Simulation summary

crystal & symmetry & method & result \\
\hline
AgPd₁₂Fe₃ & P4/mmm, #123 & DFT-r2SCAN & Vzz at the Ag nucleus 1.43 ×10²¹ V/m²; asymmetry parameter of the electric field gradient at Ag 0.00 \\
PdUGe & Pnma, #62 & DFT-r2SCAN & Vzz at the Pd nucleus 7.05 ×10²¹ V/m²; asymmetry parameter of the electric field gradient at Pd 0.42; Pd quadrupolar coupling magnitude 112 MHz; highest nuclear quadrupole resonance frequency of palladium 32.7 MHz; Vzz at the Ge nucleus 3.80 ×10²¹ V/m²; asymmetry parameter of the electric field gradient at Ge 0.31 \\
FeNi2Cu & Pmmm & DFT-r2SCAN & Vzz at the Cu nucleus 1.04 ×10²¹ V/m²; asymmetry parameter of the electric field gradient at Cu 0.19; Cu quadrupolar coupling magnitude 5.51 MHz; highest nuclear quadrupole resonance frequency of copper 2.77 MHz \\
EuBaI₂Br₂ & P2/c, #13 & r2SCAN+rVV10 & Vzz at the Br nucleus -4.14 ×10²¹ V/m²; asymmetry parameter of the electric field gradient at Br 0.58; Br quadrupolar coupling magnitude 30.9 MHz; highest nuclear quadrupole resonance frequency of bromine 16.3 MHz \\